First-principles data

crystal  symmetry  case  method  result
zinc-blende ZnSe  F-43m  Ti-for-Zn substitution  DD-RSH-CAM  transition level below conduction band (+2/+1) 2.92 eV
WMgCa₂O₆  P2₁/c  Li-for-Mg substitution  r2SCAN with HSE06 band edges  transition level below conduction band (+3/0) 3.73 eV; transition level above valence band (0/-1) 1.16 eV; transition level below conduction band (0/-1) 3.69 eV